Calculations on HfCd2 (Fd-3m, #227) with r2SCAN yield a volume of the unit cell (24 atoms) of 496.5 Å³.
With AM05, we obtain for Nb2MoSi2 (P4/mbm, #127) a volume of the unit cell (10 atoms) of 150.1 Å³ and a volume per atom of 15.01 Å³.
Calculations on La2(C3H2O6)3·6H2O (R32, #155) with r2SCAN+rVV10 yield a cell volume V (hexagonal axes) of 1720 Å³, a number of atoms in the cell of 159 and a volume per atom of 10.82 Å³.
With PBE, we obtain for ScInN2 (P-4m2) a unit cell volume of 61.37 Å³, a number of formula units Z of 1 and a volume per atom of 15.34 Å³.
With PBE, we obtain for LiCa2F5 (C2/c) a cell volume V of 391.0 Å³ and a number of atoms in the cell of 32.
With r2SCAN, we obtain for MgNi4Rh (F-43m, #216) a unit cell volume of 292.8 Å³ and a number of formula units Z of 4.
Calculations on Ac2NiCoO6 (I4/m, #87) with r2SCAN+U yield a conventional cell volume (Z = 2) of 244.6 Å³ and a volume per atom of 12.23 Å³.
With WC, we obtain for SnSi7 (P-4m2, #115) a unit cell volume of 172.9 Å³ and a number of formula units Z of 1.